First-principles data

formula & symmetry & system & theory & remark & total magnetic moment per atom [μB/atom] \\
\hline
Rb4NaPu3O12 & C2/m & - & r²SCAN+U & - & 0.1 \\
Mg$_{3}$FeO$_{6}$ & P1 & - & r2SCAN & - & 0.0 \\
Cs$_{2}$NaPuF$_{6}$ & Fm$\bar{3}$m & - & r2SCAN & - & 0.5 \\
Co3Al2 & P4/mmm & +1% biaxial strain in the (001) plane & OFR2 & - & 0.4 \\
MnCoNi$_{6}$ & Pmm2 & - & PBEsol & - & 1.0 \\
Ba28In11 & Imm2 & - & r2SCAN & - & 0.0 \\
CuSiSO2 & Pmc21 & at 4 GPa & r²SCAN+D3(BJ) & doubtful: the k-mesh, or the interpolation on it, may be too coarse & 0.1 \\
Rh$_{4}$CoSi$_{2}$ & R$\bar{3}$m & uud spin arrangement & HLE17 & - & 0.1 \\
Sr$_{2}$InN & P2$_{1}$/m & - & r²SCAN+rVV10 & - & 0.0 \\
CsAgPuCl$_{6}$ & P$\bar{3}$1c & - & r²SCAN+rVV10 & - & 0.4 \\
Fe$_{3}$PdAs$_{4}$ & Pm & - & r2SCAN & - & 0.2 \\
15R-zinc monosulfide & R3m & - & HSE06+D3 & - & 0.0 \\
FeNi$_{5}$ & P4/mmm & - & LDA & - & 0.9 \\
ZnBe$_{2}$N$_{2}$ & R3m & - & r2SCAN & - & 0.0 \\
Al$_{2}$Rh$_{4}$O$_{9}$ & P$\bar{3}$c1 & - & HSE06 & - & 0.0 \\
BaIn$_{2}$Te$_{2}$Se$_{2}$ & Cccm & - & r²SCAN+rVV10 & - & 0.0 \\